MgTi$_2$Ga$_2$ (space group No. 127) was studied in SevenNet-0 (machine-learned potential), where its unit-cell volume (10 atoms) equals 172.6 Å³.
LaEu$_4$O$_5$ (space group No. 139) was studied in r2SCAN, where its unit-cell volume (Z = 2) equals 325.4 Å³.